Simulation summary

Q: What does r²SCAN+rVV10 give for CsKO (R3m)?
A: The unit cell volume (hexagonal axes) is 242.0 Å³ and the number of atoms in the cell is 9.

Task: estimate the DFT-PBEsol result for tetragonal AgIn$_{2}$ (P4/nmm, tetragonal).
Answer: volume of the conventional unit cell (6 atoms) 132.7 Å³

Task: estimate the DFT-HSE06 result for triclinic Sn$_{4}$Ge$_{2}$Si$_{3}$C$_{3}$ (P1, triclinic).
Answer: conventional cell volume (12 atoms) 234.6 Å³

Q: What does DFT-PBE give for CoPt2Ni9 (P4/mmm)?
A: The unit cell volume is 141.3 Å³, the number of atoms in the cell is 12 and the volume per atom is 11.78 Å³.

Task: estimate the DFT-r2SCAN result for orthorhombic La$_{2}$Fe$_{3}$CoGe$_{4}$ (C222, orthorhombic).
Answer: cell volume (20 atoms) 362.8 Å³ and volume per atom 18.14 Å³

Task: estimate the DFT-r2SCAN result for cubic MgAu$_{2}$Zn (Fm$\bar{3}$m, cubic).
Answer: volume of the conventional unit cell 262.9 Å³, number of atoms in the cell 16 and volume per atom 16.43 Å³

Task: estimate the DFT-PBEsol result for tetragonal BaFeHfO$_{4}$ (I4mm, tetragonal).
Answer: cell volume 183.8 Å³ and number of atoms in the cell 14

Task: estimate the DFT-r2SCAN result for monoclinic rhodium orthovanadate (RhVO$_{4}$) (P2/c, monoclinic).
Answer: conventional cell volume (Z = 2) 122.6 Å³